| formula | space group | functional | remark | result |
|---|---|---|---|---|
| Fe$_2$MnO$_2$F$_4$ | P4$_2$/mnm, #136 | r²SCAN+U | - | magnetic moment 0.00 μB per formula unit |
| Co$_7$CuSr$_{16}$Te$_8$O$_{48}$ | P$\bar{1}$, #2 | r²SCAN+U | the magnetic order is undecided | total magnetic moment 2.00 μB/formula unit |
| Ni$_4$ZrB | R3m, #160 | r2SCAN | - | magnetic moment per formula unit 0.00 μB |
| Zr$_3$Se$_7$ | C2/m, #12 | r²SCAN+rVV10 | - | net moment 0.00 μB per formula unit |
| Co$_2$TaZr$_2$ | I4/mmm, #139 | revTPSS | - | net magnetic moment 0.00 μB/formula unit |
| Ti2C | R-3m | r2SCAN | - | net moment per formula unit 0.00 μB |
| AuMn$_3$ | P4/mmm, #123 | r2SCAN | the magnetic order is undecided | total magnetic moment 1.49 μB/formula unit |
| B$_{18}$H$_{16}$S$_2$ | P2$_1$/c, #14 | r2SCAN | - | total spin moment 0.00 μB/formula unit |
| CrGe | Amm2, #38 | r2SCAN | - | total spin moment per formula unit 0.00 μB |
| ScLiO$_2$ | I4$_1$/amd, #141 | r2SCAN | - | total spin moment 0.00 μB per formula unit |
| Mn$_3$Ge | P6$_3$/mmc, #194 | r²SCAN+SOC | - | total magnetic moment per formula unit 5.54 μB |
| Cr$_2$Cs$_4$S$_5$ | Cm, #8 | LDA | another spin order may be lower | magnetic moment per formula unit 6.00 μB |
| ScTiCo2 | Fm-3m | LDA | - | total spin moment 0.00 μB/formula unit |
| MoTeSe | Pnma, #62 | r2SCAN | - | magnetic moment 0.00 μB/formula unit |
| VMoTe$_4$ | P$\bar{6}$m2, #187 | revTPSS | - | magnetic moment 0.97 μB per formula unit |
| ZrSi | Immm, #71 | r2SCAN | - | total magnetic moment per formula unit 0.00 μB |